First-principles data

LaRuSi2 (P21/m), (100) surface, ending in La over Si by r2SCAN meta-GGA => surface energy σ 1.4 J/m²
CoTi₃ (Cmcm, no. 63) by r2SCAN meta-GGA => antiferromagnetic-to-paramagnetic transition temperature 117 K, magnetic ordering temperature in the mean-field approximation 167 K, Θ_CW 150 K, spin-wave bandwidth 204 meV, maximum spin-wave velocity 26 km s⁻¹, slowest spin-wave velocity v_sw 5.7 km s⁻¹
Cu₂Ge₂Mg₂Sr (R3̄m, no. 166) by r2SCAN meta-GGA => DOS at E_F 0.22 per eV per atom
Br₂S₂Ta (P1̄, no. 2) by r2SCAN+rVV10 => m* of holes at 3° from the c-axis 1.2 m0, hole effective mass along a direction 25° from [11̄0] 5.0 m0, m_h* (10° from b*) 11 m0
BaGa₄O₇ (P6₃/m, no. 176), temperature: 600 K by r2SCAN meta-GGA => median mean free path Λ of thermal energy carriers 27 nm, median group velocity v_g of the heat carriers 3.2 km s⁻¹, median relaxation time of heat-carrying phonons 7.6 ps
BiCa₂NSr (P4/mmm, no. 123) by r2SCAN+rVV10 and r2SCAN => mean energy of the longitudinal polar phonons 34 meV
BeP2O6 (P21/c) by r2SCAN meta-GGA => mean Bader charge on beryllium atoms 1.78 e, mean Bader charge on phosphorus atoms 3.91 e, mean Bader charge on oxygen atoms -1.60 e
HgSSn (Cmme, no. 67) by r2SCAN+rVV10 => theoretical density 7.80 g/cc, E_coh per atom 2.72 eV atom⁻¹, D(E_F) 0.13 per eV per atom